Formula & Symmetry & Functional & Computed E_gap [eV] \\
\hline
ordered Zr0.5Ti0.5Te3 & Pm & HSE06+D3(BJ) & 0.0 \\